MnSiTe3 (space group R-3) | r²SCAN+rVV10 | calculated width of the forbidden gap in the insulating spin sub-band: 1.08 eV
NiAg3 (space group Pm-3m) | DFT-r2SCAN (remark: doubtful) | density of states N(E) averaged over approximately EF ± 0.2 eV: 0.463 states/eV per atom | average band velocity magnitude at EF: 5.227 10⁵ m/s
Ca2Hf7O16 (space group R-3), (0001) surface, ending in 3 O over 3 Hf | DFT-r2SCAN | out-of-plane displacement of outer oxygen atoms (positive away from the slab centre): 0.00 Å
K2NiF4-type Ca2SiO4, Ca-site vacancy (V_Ca) | r²SCAN with HSE06 band edges | number of unpaired electrons per defect of charge -1: 1 | number of unpaired electrons per defect of charge -2: 0.00
Li3Ca9Nd3Mg34Zn9 (space group R3m) | DFT-r2SCAN (remark: 4f moments left out; the magnetic order is undecided) | maximum atomic magnetic moment μ_max: 0.11 Bohr magnetons | μ0M: 0.01 T | Fermi-level spin polarization magnitude: 0.00 %
glassy Ga0.58Sn0.42O1.71 | r²SCAN with HSE06's shift (remark: a learned potential made the glass) | refractive index at a wavelength of 633 nm: 1.982
NaGdI4 (space group P2/m) | PBEsol, at the ground state's structure | estimated EC − E_5d(Ce³⁺): 0.77 eV
MnPd7 (space group Fm-3m) | DFT-r2SCAN | volume-normalised absorption cross-section of a small spherical particle in water over 400–700 nm: 19 μm²/μm³ | volume-normalised absorption cross-section of a small spherical particle in water over 700–1350 nm: 3.4 μm²/μm³
Ru2TaGe (space group I4/mmm) | DFT-r2SCAN | magnitude of e²qQ/h at the Ta site: 36.2 MHz | position of the highest-frequency peak in the tantalum NQR spectrum: 7.75 MHz | main component Vzz of the EFG tensor at Ge: -0.16 ×10²¹ V/m² | asymmetry parameter η of the Ge EFG tensor: 0.00 | magnitude of e²qQ/h at the Ge site: 0.761 MHz | position of the highest-frequency peak in the germanium NQR spectrum: 0.127 MHz
Ag3PdCl6F2 (space group C2/m) | DFT-r2SCAN | shortest Ag–F bond length: 2.09 Å | shortest Pd–Cl bond length: 2.32 Å
beta-MgMoO4, Pt-for-Mg substitution (Pt_Mg) (site 1 of 2), 1 in 8 | MGGAC | total spin magnetic moment of the cell: 2.008 Bohr magnetons | maximum local spin moment: 1.419 Bohr magnetons
TiCuB (space group Cmcm) | DFT-r2SCAN | bulk resistivity times mean free path along the axis where the product is largest: 48.8 ×10⁻¹⁶ Ω m²
Mg2Pt12As7 (space group P-6) | the learned potential PET-MAD, at its own relaxed structure and not DFT's | volume after relaxation with a machine learning potential: 17.29 Å3/atom | MLIP formation energy (MLIP-relaxed structures): -0.290 eV per atom | formation energy with respect to competing phases, with relaxations and energies from the same ML interatomic potential: 263 meV per atom
Li2MnUSe4 (space group P2/m) | r²SCAN shifted to the HSE06 gap | long-wavelength refractive index: 2.60 | high-frequency dielectric constant: 6.78 | RI at 589 nm: 3.12 | Δn (long-wavelength limit): 0.229 | double refraction for 589 nm light: 0.659 | energy at which direct absorption first reaches 1 per micrometre: 2.00 eV
KSeO2Cl (space group P21/m) | DFT-HSE06 | lowest optical phonon frequency at Γ (imaginary shown as negative): 29.76 1/cm
C7H17EuO11 (space group P-1) | DFT-HSE06 | calculated bandgap energy: 3.17 eV
Bi2Hg3TaF12 (space group P-1) | r²SCAN+rVV10, from the optical spectrum | Drude plasma energy ħω_p: 3.06 eV
SrHfBi3 (space group Pbcm) | r²SCAN+rVV10 | DOS at EF with SOC: 0.52 per eV per atom
BaLa2WO7 (space group P21/c) | r²SCAN with spin–orbit coupling | magnitude of the valence-band spin splitting: 0.00 meV | spin-splitting parameter α of the valence band: 0.00 eV Å | CB spin splitting: 0.00 meV | spin-splitting parameter α of the conduction band: 0.00 eV Å
Sn4GeSe10 (space group C2/m), sheet, 1 layer | HSE06+D3 | CBM depth below vacuum: 5.20 eV
Zr2Ir12Si7 (space group P-3) | DFT-r2SCAN | color coordinate L*: 78 | color coordinate a*: -1 | b* value: 3 | C*: 3
Ti3Ni12Si (space group P4/mmm) | DFT-r2SCAN | main component Vzz of the EFG tensor at Si: 0.10 ×10²¹ V/m² | asymmetry parameter η of the Si EFG tensor: 0.00
In3BiTe4 (space group I4/mmm) | TM (remark: doubtful: it includes the strain energy of another functional's geometry) | E_form: -0.23 eV per atom
GaAl3AsSb3 (space group P3m1) | DFT-r2SCAN | E_form: -0.28 eV per atom
YAuAl4Ge2 (space group R-3m) | DFT-r2SCAN | color coordinate L*: 76 | color coordinate a*: -4 | b* value: -1 | C*: 4
V2GeN (space group P63/mmc) | DFT-PBEsol | atomic volume: 11.4 Å3/atom
K3BiCl6 (space group P21/c) | r²SCAN+rVV10 | calculated minimum vertical band gap in the presence of SOC: 3.46 eV
Pd2PtBi (space group P4/mmm) | DFT-r2SCAN | unscreened free-carrier plasma energy ħω_p: 4.64 eV | minimum unscreened plasma energy over polarizations: 4.17 eV | lowest bulk plasmon energy: 18.26 eV | solar-weighted absorptance of an optically thick sample: 41 % | luminous transmittance T_lum for a 10 nm thin film: 11 % | hyperbolic window width: 0.00 eV
CaMg3GeN4 (space group Cm), O-for-N substitution (O_N), site 2a at 0.73 0 0.33, in equilibrium with the phases into which the crystal would decompose | r²SCAN with HSE06 band edges (remark: further charges may be stable) | energy of formation for net charge -1 with the electron chemical potential at the VBM: 3.96 eV
AlN (space group F-43m), at 600 K | DFT-r2SCAN | median MFP of heat-carrying phonons: 55 nm | median speed of heat-carrying phonons: 6.3 km/s | median phonon lifetime (heat-carrying modes): 7.7 ps
MnIr8 (space group I4/mmm), (110) face, outermost layer 3 Ir, subsurface MnIr2 | DFT-r2SCAN | site-projected magnetic moment of the outermost Ir atoms: 0.15 Bohr magnetons | site-projected magnetic moment of the outermost Mn atoms: 3.27 Bohr magnetons
Sc6Fe17Ga6Sb (space group Fm-3m) | DFT-r2SCAN | maximum atomic magnetic moment μ_max: 2.87 Bohr magnetons | μ0M: 1.13 T | Fermi-level spin polarization magnitude: 20 % | magnetic energy difference ΔE = E_other − EFM (lowest-energy other order): 22 meV per magnetic atom